Calculated properties

crystal	space group	system	method	median free path ℓ of the phonons that carry heat [nm]	thermal-conductivity-weighted median phonon group velocity [km/s]	median relaxation time τ of the heat carriers [ps]
parawollastonite (CaSiO3)	P21/c	at 300 K	r2SCAN	39	3.8	8.6
SrEr2S4	Pnma	at 600 K	r2SCAN	18	2.2	6.0
antiperovskite Ca3BiN	-	at 300 K	r2SCAN	9.2	2.6	7.9
Mn2FeGaO6	P1	at 300 K	r²SCAN+U	34	3.8	7.2
LaNiSb	F-43m	at 300 K	r2SCAN	3.9	2.0	1.8
olivine-type magnesium thioaluminate	-	at 600 K	r2SCAN	15	3.6	3.5
KTlO	C2/m	at 300 K	r²SCAN+rVV10	29	1.5	18
BaCuMgF7	P21/c	at 600 K	r2SCAN	13	2.6	4.6
jeppeite (potassium hexatitanate)	C2/m	at 600 K	r2SCAN	7.8	3.4	2.1
ZrTeSe4	P2/m	at 300 K	r²SCAN+rVV10	46	2.3	23
BiMnS2Cl	Pnma	at 300 K	r2SCAN	19	1.7	12
Ag2CdSnTe4	I-42m	at 300 K	r²SCAN+rVV10	18	1.4	11
Sr2CoScPO3	P4/nmm	at 300 K	r2SCAN	3.9	3.1	1.8
ZnInAlTeSe3	P1	at 300 K	r²SCAN+rVV10	87	1.9	41
TiRhSn	Cm	at 300 K	r2SCAN	55	2.5	20
Cu3TaTeS3	R3m	at 300 K	r2SCAN	63	2.0	34
RbLaSe2	R-3m	at 300 K	r²SCAN+rVV10	17	1.7	9.5
SnTaO3	C2	at 600 K	r2SCAN	8.2	2.1	3.8
perovskite LaZrO2N	-	at 300 K	r2SCAN	24	3.1	8.6
BaFe2Se3	Pmc21	at 300 K	r²SCAN+rVV10	3.3	1.4	2.9
ScVCo2Sb2	Pmn21	at 600 K	r2SCAN	30	2.9	8.7
Mn5O9F	P1	at 600 K	r²SCAN+U+rVV10	28	4.9	5.7
BaSnTeO6	P-31c	at 300 K	r2SCAN	30	2.5	12
AuPS2	Pm	at 300 K	r²SCAN+rVV10	27	3.1	7.4
L12 VRh3	-	at 300 K	r2SCAN	16	2.3	6.9
2H-AuAlO2	P63/mmc	at 600 K	r2SCAN	15	3.9	5.5
barium hexagallate (BaGa12O19)	P63mc	at 600 K	r2SCAN	7.1	3.1	2.3
topaz (Al2SiO4F2)	-	at 600 K	r2SCAN	30	5.0	5.7
Cu3Mg2SbO6	R-3c	at 600 K	r2SCAN	24	2.9	6.0
Ga(SO4)F	P-1	at 600 K	r2SCAN	5.2	3.1	1.8
BaAl2Ti2O8	P-3	at 300 K	r2SCAN	8.2	2.5	4.0
Ba4O3F2	C2/m	at 300 K	r2SCAN	9.3	1.8	5.0